First-principles data

Q: What does PET-OMAD-S (machine-learned potential) give for stannite-type SnCdCu$_2$Se$_4$?
A: The cell volume V is 383.8 Å³ and the number of formula units Z is 2.

Task: estimate the r2SCAN+D3 result for MgZnO$_4$H$_4$ in Pm, no. 6.
Answer: cell volume V 78.10 Å³ and number of formula units Z 1

Q: What does HISS give for ZnCd$_3$Se$_4$ in P3m1, no. 156?
A: The cell volume V is 216.2 Å³ and the number of formula units Z is 1.

Task: estimate the r2SCAN+rVV10 result for FeRbCs$_2$F$_6$ in Fm$\bar{3}$m, no. 225.
Answer: cell volume V (Z = 4) 765.6 Å³ and volume per atom 19.14 Å³

Task: estimate the DFT-PBE result for Ga$_3$PtRh$_2$V$_3$ in P$\bar{6}$2m, no. 189.
Answer: cell volume V 128.9 Å³, number of formula units Z 1 and volume per atom 14.32 Å³

Q: What does AM05 give for Al$_3$NiCu$_2$Ti$_2$Hf in Amm2, no. 38?
A: The cell volume V (18 atoms) is 264.8 Å³.

Task: estimate the DFT-PBEsol result for Rb2TlScCl6 in Fm-3m.
Answer: cell volume V (Z = 4) 1289 Å³

Q: What does DFT-HSE06 give for WNa$_2$O$_4$ in Fd$\bar{3}$m, no. 227?
A: The cell volume V is 765.5 Å³, the number of formula units Z is 8 and the volume per atom is 13.67 Å³.

Task: estimate the r2SCANh result for AlInSiO$_4$ in P2$_1$/c, no. 14.
Answer: cell volume V (28 atoms) 420.0 Å³

Q: What does SevenNet-l3i5 (machine-learned potential) give for Ta$_2$SrBaO$_6$ in P4/mmm, no. 123?
A: The cell volume V (10 atoms) is 137.8 Å³ and the volume per atom is 13.78 Å³.

Q: What does DFT-HSE06 give for VNb$_5$ in C2/m, no. 12?
A: The cell volume V is 205.2 Å³ and the number of formula units Z is 2.

Q: What does DFT-PBEsol give for Cu$_4$Ag$_2$Ni in I4mm, no. 107?
A: The cell volume V (14 atoms) is 177.9 Å³.

Q: What does DFT-PBEsol give for Ir$_3$CoBa$_2$As$_4$ in C222, no. 21 (remark: doubtful: it relaxed to a cell whose proportions differ from the given one's by over 8%)?
A: The cell volume V (Z = 2) is 406.6 Å³.

Q: What does DFT-HSE06 give for Ta$_2$Au$_3$Cu$_3$Se$_8$ in C222, no. 21?
A: The cell volume V (Z = 2) is 834.6 Å³.

Q: What does r2SCAN+rVV10 give for InCeSe$_2$ in R$\bar{3}$m, no. 166?
A: The cell volume V (hexagonal axes, 12 atoms) is 366.5 Å³.

Task: estimate the DFT-PBEsol result for Al$_3$Cu$_3$Ir$_2$ in C2/m, no. 12.
Answer: cell volume V 208.3 Å³ and number of atoms in the cell 16